BaMg2LaNi (P4/mmm)
functional: PBEsol
cell volume V (Z = 1): 140.7 Å³

rhombohedral HgIn₄As₄Se (R3m, No. 160)
functional: PET-OMat-S (machine-learned potential)
cell volume V (hexagonal axes): 897.4 Å³
number of formula units Z: 3
volume per atom: 29.91 Å³

A15 Ta₃Au
functional: vdW-DF-cx
cell volume V: 140.1 Å³
number of formula units Z: 2
volume per atom: 17.51 Å³

CaZnC2O6 (R-3)
functional: SevenNet-0 (machine-learned potential)
cell volume V (hexagonal axes, Z = 3): 335.4 Å³

LaSc2O4 (C2/m)
functional: r2SCAN
cell volume V: 358.7 Å³
number of formula units Z: 4

monoclinic AgPtAuO₂ (C2/m, No. 12)
functional: r2SCAN
cell volume V (Z = 16): 1134 Å³

tetragonal Lu₄HfN₄ (I4/m, No. 87)
functional: r2SCAN
cell volume V: 260.7 Å³
number of formula units Z: 2

monoclinic Sc₆As₂PSb₂Bi (C2/m, No. 12)
functional: PET-MAD-S 1.6 (machine-learned potential)
cell volume V (Z = 2): 546.8 Å³

zinc-blende AlAs (F-43m)
functional: PET-OMat-S+D3(BJ) (machine-learned potential)
cell volume V: 182.3 Å³
number of atoms in the cell: 8
volume per atom: 22.79 Å³

orthorhombic Hf₂MoVO₈ (Cmm2, No. 35)
functional: PBEsol
cell volume V (Z = 2): 273.7 Å³
volume per atom: 11.40 Å³

rhombohedral NdBiAl₂O₆ (R3, No. 146)
functional: HSE06
cell volume V (hexagonal axes, 30 atoms): 321.3 Å³

trigonal Ge₂SbAlTe₅ (P3m1, No. 156)
functional: rVV10
cell volume V: 268.2 Å³
number of atoms in the cell: 9